According to r²SCAN, Cs$_2$Sn$_2$O$_3$ [#166] has a compression modulus of 26 GPa.

At the r²SCAN level, NaVTeO$_5$ [#14] shows a compression modulus of 39 GPa.

According to r²SCAN, CdZnS2 [P3m1] has a compression modulus of 66 GPa.

According to r²SCAN+rVV10, Al2SnCl8 [C2/c] has a compression modulus of 12 GPa.

According to r²SCAN+rVV10, K$_2$SrBr$_4$ [#55] has a compression modulus of 18 GPa.

At the r²SCAN level, LaYInSn [#38] shows a compression modulus of 60 GPa.

At the PET-OMat-S (machine-learned potential) level, CdInAsTe [#160] shows a compression modulus of 40 GPa.

At the r²SCAN level, Ni$_2$GeSi [#11] shows a compression modulus of 163 GPa.

At the GGA-PBEsol level, Mg$_4$RhNi [#97] shows a compression modulus of 68 GPa.

According to LDA, NbBrCl [#156] has a compression modulus of 49 GPa.

At the r²SCAN+U level, CrNb(P$_2$O$_7$)$_2$ [#1] shows a compression modulus of 71 GPa.

At the SevenNet-l3i5+D3(BJ) (machine-learned potential) level, SnGeSb$_4$Te$_8$ [#6] shows a compression modulus of 46 GPa.

At the r²SCAN+U+rVV10 level, MnF$_5$ [#4] shows a compression modulus of 16 GPa.

At the r²SCAN level, Ca$_3$Zn$_2$Sn [#65] shows a compression modulus of 38 GPa.

According to r²SCAN, In$_{12}$GeBi$_3$ [#123] has a compression modulus of 43 GPa.

According to r²SCAN+rVV10, LiHgI$_3$ [#36] has a compression modulus of 15 GPa.